At the DFT (PBEsol) level, LuBiO4 [P2/c] shows a shortest distance between two atoms of 2.051 Å. According to DFT (r2SCAN), Ta3MoAs3P [Cm] has a shortest distance between two atoms of 2.515 Å.